Calculated properties

| Compound | Symmetry | Method | Remark | Result |
|---|---|---|---|---|
| FePdPt2 | Pmmm | rVV10 | another spin order may be lower | total magnetic moment per formula unit 3.83 Bohr magnetons |
| Rb2NaMnH6 | P-3m1 | rev-vdW-DF2 | another spin order may be lower | net magnetic moment 2.0 μB/formula unit |
| CrTe2Ti | P-3m1 | r²SCAN | other calculations of this phase find no net moment | magnetic moment 4.94 μB per formula unit |
| Al2LaRu2 | I4/mmm | r²SCAN | - | magnetic moment 0.00 μB/formula unit |
| Cl6PaSc | C2/m | r2SCAN+rVV10 | - | net moment per formula unit 0.00 μB |
| AgMnO2 | R-3m | GGA-PBE | another spin order may be lower | net moment per formula unit 2.34 μB |
| Cu3La7O16SrZn | P1 | r²SCAN | - | total magnetic moment per formula unit 0.00 Bohr magnetons |
| Mo3O6Sc | Ia-3 | r2SCAN+U | - | total magnetic moment 0.00 μB/formula unit |